Crystal	Symmetry	Method	Remark	Result
baddeleyite-type ScOF	-	r2SCAN+rVV10	-	magnetic moment per formula unit 0.00 μB
orthorhombic BaVS3	C2221	DFT-PBEsol	-	magnetic moment per formula unit 0.47 μB
triclinic NaMnO2	P-1	DFT-PBEsol	-	total magnetic moment per formula unit 0.00 μB
rhombohedral MgIn10Se10S6	R-3m	r2SCAN+rVV10	-	total spin moment per formula unit 0.00 μB
Ce2O2S	P-3m1	DFT-PBE	-	magnetic moment per formula unit 2.0 μB
tetragonal ScNbMnFe	P4/nmm	DFT (r2SCAN)	another spin order may be lower	net magnetisation 1.82 μB per formula unit
cubic Ra2LaOsO6	Fm-3m	HSEsol	not the ground state	total magnetic moment 3.0 μB/formula unit
cubic EuTl3	Pm-3m	DFT (r2SCAN)	other calculations of this phase find no net moment	net magnetic moment 7.20 μB per formula unit
TmNi2B2C	I4/mmm	rev-vdW-DF2	4f moments left out	magnetic moment 0.00 μB per formula unit
monoclinic Cd2Sn2Sb3P	C2	r2SCAN+rVV10	-	total spin moment per formula unit 0.00 μB
hexagonal ThNiIn	P-62m	DFT (r2SCAN)	-	magnetic moment 0.00 μB/formula unit
tetragonal Cs3MnCl5	I4/mcm	DFT (r2SCAN)	other calculations of this phase find no net moment	magnetic moment 5.00 μB/formula unit
CoGa2O4	Imma	B3LYP	in its own antiferromagnetic order	magnetic moment per formula unit 0.00 μB
half-Heusler URhSb	-	DFT (LDA)	other calculations of this phase find no net moment	net magnetic moment 2.01 μB/formula unit
crednerite CuMnO2	-	B3LYP	in its own antiferromagnetic order	total magnetic moment 0.00 μB/formula unit
Cu2Ta4O11	P21/c	DFT (r2SCAN)	-	total magnetic moment 0.00 μB/formula unit
Heusler LuPd2In	Fm-3m	DFT-PBEsol	-	net magnetic moment 0.00 μB per formula unit
rhombohedral Y2MgCo5Ni4	R3m	DFT-PBEsol	the magnetic order is undecided	magnetic moment per formula unit 0.00 μB
trigonal KMgNiO6I	P312	DFT (r2SCAN)	-	net moment per formula unit 2.0 μB
tetragonal PdFe8	I4/mmm	DFT (r2SCAN)	another spin order may be lower	total spin moment per formula unit 22.28 μB
orthorhombic La3Ir2Zn3	Cmcm	r2SCAN+rVV10	-	magnetic moment per formula unit 0.00 μB
B20 MnSi	-	DFT-PBEsol	-	magnetic moment 0.92 μB per formula unit
CaV3O8	C2/m	hybrid DFT (HSE06)	-	total spin moment per formula unit 1.00 μB
monoclinic CuPtGe2O7	C2/m	r2SCAN+U	-	magnetic moment per formula unit 0.00 μB
antifluorite Li2Te	Fm-3m	r2SCAN+rVV10	-	total magnetic moment per formula unit 0.00 μB
orthorhombic Rb2CoO3	Cmcm	r2SCAN+U	-	magnetic moment per formula unit 0.00 μB
monoclinic Fe2CoPt3	P2/m	PBEsol+SOC	another spin order may be lower	net moment per formula unit 8.95 μB
triclinic HgCdIn6Ge6Sb2O28	P1	DFT (r2SCAN)	-	net moment per formula unit 0.00 μB
monoclinic Ac2NiPdO6	C2/m	r2SCAN+U	-	total spin moment per formula unit 0.00 μB
Fe6PtAu	P4/mmm	DFT-PBE	another spin order may be lower	magnetic moment 16.47 μB per formula unit
orthorhombic LaFe2SiN	Cmcm	DFT (r2SCAN)	-	total magnetization per formula unit 0.00 μB
rhombohedral Zr2Co3Ge2	R3m	DFT (r2SCAN)	-	total magnetization per formula unit 0.00 μB